First-principles data

compound; symmetry; case; functional; remark; linear specific heat coefficient γ [mJ/(mol K²)]
orthorhombic AuPd2; Immm; -; PBEsol+DMFT; -; 10.314
Mg2Co2Ga; Immm; on the lattice of Mg2Pd2Ga; PBEsol+DMFT; -; 27.685
LuTi2Ir2; Fmmm; -; PBEsol+DMFT; -; 12.770
monoclinic Ta2W3CrN6; C2/m; -; PBEsol+DMFT; -; 13.91
tetragonal TiW2; I4/mmm; -; PBEsol+DMFT; -; 7.401
Mo2CrRhN; P4/mmm; -; PBEsol+DMFT; -; 18.965
cubic RhCoZnSn; F-43m; -; PBEsol+DMFT; -; 11.708
ZrTa2MoSi2; Cm; -; PBEsol+DMFT; -; 8.082
tetragonal AgNi2Ga; P4/mmm; -; PBEsol+DMFT; -; 3.092
V6NiP; P-3; -; PBEsol+DMFT; -; 29.704
orthorhombic Fe2AlB2; Cmmm; +1.2% uniaxial strain along [100]; PBEsol+DMFT; -; 29.190
tetragonal Rh2Al3; I4/mmm; -; PBEsol+DMFT; -; 7.185
orthorhombic RuIrO4; Pmn2_1; +1.2% biaxial strain in the (001) plane; PBEsol+DMFT; -; 11.484
ReMoB2; I-4m2; 1 + 1 superlattice; PBEsol+DMFT; -; 4.096
MnFe6; C2/m; +2% uniaxial strain along [010]; PBEsol+DMFT; not the ground state; 54.768
tetragonal MnCo5; P4/mmm; -; PBEsol+DMFT; -; 58.956
cubic Fe2Al3Si; Fd-3m; -; PBEsol+DMFT; -; 10.446
L12 Fe3Ge; -; -; PBEsol+DMFT; -; 110.80
tetragonal Ba2NiO4; I4/mmm; -; PBEsol+DMFT; -; 4.634
tetragonal Ni4S; P-42_1c; -; PBEsol+DMFT; -; 15.515
tetragonal YNi2Zn4; I4/mmm; -; PBEsol+DMFT; -; 11.025
tetragonal NbRh2Zn; I4/mmm; -; PBEsol+DMFT; -; 3.668
tetragonal ordered NbW0.8Mo0.2; P4/mmm; -; PBEsol+DMFT; -; 2.970
tetragonal Hf2TiGa2; P4/mbm; (100) surface plane, 6.9 Å film; PBEsol+DMFT; -; 27.445
monoclinic VNi4Al; C2/m; -; PBEsol+DMFT; -; 13.788
hexagonal Zr3RhAl3Ge2; P-62m; -; PBEsol+DMFT; -; 15.210
tetragonal Mg2Co2Si; P4/mbm; -; PBEsol+DMFT; -; 14.055
tetragonal TaCo3; I4/mmm; -; PBEsol+DMFT; -; 31.872
Ru2Pt; I4/mmm; -; PBEsol+DMFT; -; 7.332
TbTi2Ga4; I4/mmm; (101) surface, 8.4 Å film; PBEsol+DMFT; -; 19.474
orthorhombic Ta2NbHfN4; Pmm2; -; PBEsol+DMFT; -; 8.832
orthorhombic YCo2In; Pmma; (001) surface plane, 14.1 Å film; PBEsol+DMFT; -; 34.928